Simulation summary

With r²SCAN+rVV10, we obtain for Bi5Ti3Na (P6/mmm, hexagonal) a real permittivity ε′ at 633 nm of 6.3 and an ε″(633 nm) of 12. Calculations on Sn2SbSe (P4/mmm, tetragonal) with r²SCAN+rVV10 yield a real permittivity ε′ at 633 nm of -18 and an ε″(633 nm) of 31. Calculations on ZnRh9Mo2 (P4/mmm, tetragonal) with r²SCAN yield a real permittivity ε′ at 633 nm of -9.2 and an ε″(633 nm) of 64. Calculations on Ru2TaSc (P4/mmm, tetragonal) with r²SCAN yield a real permittivity ε′ at 633 nm of 18 and an ε″(633 nm) of 27. Calculations on ZnLaCaSi3 (Fmmm, orthorhombic) with r²SCAN yield a real permittivity ε′ at 633 nm of 3.5 and an ε″(633 nm) of 9.2. Calculations on AlGaRh2 (P4/mmm, tetragonal) with r²SCAN yield a real permittivity ε′ at 633 nm of 1.9 and an ε″(633 nm) of 14. With r²SCAN, we obtain for Ir2ZnIn (Fm-3m) a real permittivity ε′ at 633 nm of 1.1 and an ε″(633 nm) of 15. Calculations on CuTe (C2/m, monoclinic) with r²SCAN yield a real permittivity ε′ at 633 nm of -3.1 and an ε″(633 nm) of 4.7. With r²SCAN, we obtain for In6Zn3Sr2 (P-62m, hexagonal) a real permittivity ε′ at 633 nm of -0.59 and an ε″(633 nm) of 33. With r²SCAN, we obtain for Zn2Ag2Y (C2/m, monoclinic) a real permittivity ε′ at 633 nm of -3.9 and an ε″(633 nm) of 17. Calculations on ZnPtMg6 (I4/mmm, tetragonal) with r²SCAN yield a real permittivity ε′ at 633 nm of -27 and an ε″(633 nm) of 18. With r²SCAN, we obtain for NiRuIr2 (P4/mmm) a real permittivity ε′ at 633 nm of -25 and an ε″(633 nm) of 38.